{"compound": "δ-Al3Ni2", "method": "MACE-MPA-0 (machine-learned potential)", "conventional cell volume (Z = 1) [Å³]": 69.25, "volume per atom [Å³]": 13.85}